DFT results

- orthorhombic Ca₂Zn₃ [Immm, no. 71]: DFT-HSE06 (remark: doubtful: it includes the strain energy of another functional's geometry) ΔHf -0.23 eV per atom
- orthorhombic Nb₂C [Pbcn, no. 60]: DFT-r2SCAN ΔHf -0.57 eV per atom [measured: Nb2C (phase not stated): formation enthalpy -45.4 kcal/mol (298 K)]
- Sc3AuIn2Al3 [P-62m]: DFT-HSE06 (remark: doubtful: it includes the strain energy of another functional's geometry) ΔHf -0.57 eV per atom
- Au3Sn2Si3P6 [I-43m]: DFT-r2SCAN ΔHf -0.17 eV per atom
- monoclinic BaBi₂Sb [C2/m, no. 12]: r2SCAN+rVV10 ΔHf -0.57 eV per atom
- CuMn2Sn2 [Pmma]: AM05 (remark: doubtful: it includes the strain energy of another functional's geometry) ΔHf 0.14 eV per atom
- A15 V3Pb [Pm-3n]: PET-OMat-S (machine-learned potential) ΔHf 0.22 eV per atom
- monoclinic Ca₄H₆BrCl [C2/m, no. 12]: BEEF-vdW ΔHf -1.02 eV per atom
- RbCeAuS3 [Cmcm]: r2SCAN+rVV10 ΔHf -1.48 eV per atom
- Rh4Fe [R-3m]: DFT-HSE06 (remark: doubtful) ΔHf -0.10 eV per atom
- Li5FeO4 [Pbca]: r2SCAN+U ΔHf -2.02 eV per atom
- KNiAl2(PO4)3·2H2O [C2/c]: r2SCAN+U ΔHf -2.33 eV per atom